Simulation summary

DFT (r2SCAN) run on TiNbIr2 (P4/mmm) finished: conventional cell volume (4 atoms) = 61.48 Å³
PET-OMAD-S (machine-learned potential) run on OsSe2 (osmium selenide) (Pa-3, No. 205) finished: conventional cell volume (12 atoms) = 209.0 Å³